Simulation summary

CsHNaP (P3m1, No. 156), under 3 GPa by PBEsol+D4 => static dielectric constant ε<sub>0</sub> 9.5
B<sub>4</sub>Co<sub>11</sub>Tm<sub>3</sub> (P6/mmm, No. 191) by r²SCAN => B local moment (4f moments not included) -0.03 Bohr magnetons